First-principles data

CaPd2P2 (I4/mmm) by PBEsol => electronic density of states near the Fermi level (within about 0.2 eV) 0.361 states/eV per atom, direction-averaged Drude plasma frequency 5.069 eV, Drude plasma frequency for light polarized in the basal plane 4.453 eV, bare c-axis plasma frequency ω<sub>p</sub>,c 6.119 eV, orientationally averaged ρλ figure of merit 12.99 10⁻¹⁶ Ω m², ρλ figure of merit for basal-plane transport 15.96 10⁻¹⁶ Ω m²
AsIn<sub>2</sub>P (#166) by r2SCAN => electronic density of states near the Fermi level (within about 0.2 eV) 0.512 states/eV per atom, mean Fermi speed 6.828 10⁵ m/s, shear modulus (VRH average) 35.95 GPa, modulus of elasticity (Hill average) 93.49 GPa, stiffness matrix element C11 123.9 GPa, stiffness matrix element C12 52.43 GPa
MgPtSb (#216), using the MgAgSb cell parameters by LDA => electronic density of states near the Fermi level (within about 0.2 eV) 0.427 states/eV per atom, mean Fermi speed 7.630 10⁵ m/s
CHfNTa (#123) by LDA => electronic density of states near the Fermi level (within about 0.2 eV) 0.314 states/eV per atom, mean Fermi speed 9.040 10⁵ m/s
nickeline (AsNi) (#194), +2% equibiaxial strain in (0001) by PBEsol => electronic density of states near the Fermi level (within about 0.2 eV) 0.621 states/eV per atom, mean Fermi speed 5.115 10⁵ m/s, direction-averaged Drude plasma frequency 6.457 eV, Drude plasma frequency for light polarized in the basal plane 6.542 eV, bare c-axis plasma frequency ω<sub>p</sub>,c 6.284 eV, orientationally averaged ρλ figure of merit 7.871 10⁻¹⁶ Ω m²
GeIrRuTi (#99) by PBEsol => electronic density of states near the Fermi level (within about 0.2 eV) 0.763 states/eV per atom, mean Fermi speed 2.636 10⁵ m/s, direction-averaged Drude plasma frequency 3.681 eV, Drude plasma frequency for light polarized in the basal plane 4.192 eV, bare c-axis plasma frequency ω<sub>p</sub>,c 2.347 eV, orientationally averaged ρλ figure of merit 11.71 10⁻¹⁶ Ω m²
Al<sub>4</sub>Ba (#139) by PBEsol => electronic density of states near the Fermi level (within about 0.2 eV) 0.268 states/eV per atom, direction-averaged Drude plasma frequency 3.846 eV, Drude plasma frequency for light polarized in the basal plane 4.374 eV, bare c-axis plasma frequency ω<sub>p</sub>,c 2.472 eV, orientationally averaged ρλ figure of merit 25.13 10⁻¹⁶ Ω m², ρλ figure of merit for basal-plane transport 19.96 10⁻¹⁶ Ω m²
L12 Pt<sub>3</sub>Sc (#221) by PBE => electronic density of states near the Fermi level (within about 0.2 eV) 0.711 states/eV per atom, mean Fermi speed 3.782 10⁵ m/s
rock-salt CTa (#225), biaxially strained by +1% in the (001) plane, cell otherwise fixed by revPBE => electronic density of states near the Fermi level (within about 0.2 eV) 0.319 states/eV per atom, mean Fermi speed 9.480 10⁵ m/s, strain energy E<sub>s</sub> 6.207 meV atom⁻¹, average in-plane stress (σ<sub>xx</sub> + σ<sub>yy</sub>)/2 (tensile > 0) 8.059 GPa
LiAlGe (P4/nmm) by PW91 (remark: doubtful) => electronic density of states near the Fermi level (within about 0.2 eV) 0.162 states/eV per atom
niggliite (PtSn), at p = 4 GPa by optB88-vdW => electronic density of states near the Fermi level (within about 0.2 eV) 0.389 states/eV per atom, mean Fermi speed 9.250 10⁵ m/s
Hf<sub>2</sub>S (#194), (10-10) surface, 5.9 Å thick film by PBE => electronic density of states near the Fermi level (within about 0.2 eV) 1.233 states/eV per atom
SiTa<sub>2</sub> (#140), at p = 4 GPa by LDA => electronic density of states near the Fermi level (within about 0.2 eV) 0.552 states/eV per atom
Al<sub>2</sub>CuNi (#123) by r2SCAN => electronic density of states near the Fermi level (within about 0.2 eV) 0.217 states/eV per atom, mean Fermi speed 9.018 10⁵ m/s, shear modulus (VRH average) 76.40 GPa, modulus of elasticity (Hill average) 197.0 GPa, stiffness matrix element C11 208.8 GPa, stiffness matrix element C12 130.7 GPa
CNbZr (#160) by r²SCAN+SOC => electronic density of states near the Fermi level (within about 0.2 eV) 0.631 states/eV per atom, mean Fermi speed 4.034 10⁵ m/s
osbornite (NTi), uniaxially strained by +2.4% along [111], zero transverse strain by optB88-vdW => electronic density of states near the Fermi level (within about 0.2 eV) 0.450 states/eV per atom, mean Fermi speed 6.618 10⁵ m/s, direction-averaged Drude plasma frequency 7.391 eV, Drude plasma frequency for light polarized in the basal plane 7.471 eV, bare c-axis plasma frequency ω<sub>p</sub>,c 7.227 eV, orientationally averaged ρλ figure of merit 6.178 10⁻¹⁶ Ω m²; vs lab value: unstrained NTi (Fm-3m): plasma energy 7 eV
NaCl-type LaSb, +0.5% equibiaxial strain in (001) by PBE (remark: doubtful) => electronic density of states near the Fermi level (within about 0.2 eV) 0.134 states/eV per atom
OTa (#221) by PBEsol => electronic density of states near the Fermi level (within about 0.2 eV) 0.299 states/eV per atom, shear modulus (VRH average) 181.1 GPa, modulus of elasticity (Hill average) 448.5 GPa, stiffness matrix element C11 624.7 GPa, stiffness matrix element C12 116.0 GPa, stiffness matrix element C44 143.9 GPa
Nb2AlC (P63/mmc), on the lattice of Nb2SC by PBEsol => electronic density of states near the Fermi level (within about 0.2 eV) 0.326 states/eV per atom
Cu<sub>2</sub>TaTi (#123), using the TiTaRu<sub>2</sub> cell parameters by LDA => electronic density of states near the Fermi level (within about 0.2 eV) 1.159 states/eV per atom, mean Fermi speed 1.944 10⁵ m/s, spin polarisation in the vicinity of the Fermi level -1.95 %, highest spin moment of any atom 0.125 Bohr magnetons
CuTa (#166), (11-20) surface, 6.9 Å thick film by WC (remark: doubtful) => electronic density of states near the Fermi level (within about 0.2 eV) 0.809 states/eV per atom
HfSTe, isolated sheet, double layer, interlayer rotation 180°, Te–Te eclipsed across the interface by LDA => electronic density of states near the Fermi level (within about 0.2 eV) 0.267 states/eV per atom, bilayer binding energy 0.197 J m-2
OSn<sub>2</sub> (#164) by PBEsol => electronic density of states near the Fermi level (within about 0.2 eV) 0.431 states/eV per atom, mean Fermi speed 9.191 10⁵ m/s, direction-averaged Drude plasma frequency 7.731 eV, Drude plasma frequency for light polarized in the basal plane 8.416 eV, bare c-axis plasma frequency ω<sub>p</sub>,c 6.136 eV, orientationally averaged ρλ figure of merit 8.672 10⁻¹⁶ Ω m²
Cu3Al4 (C2/m), (100) surface, 8.7 Å film by r2SCAN (remark: doubtful) => electronic density of states near the Fermi level (within about 0.2 eV) 0.368 states/eV per atom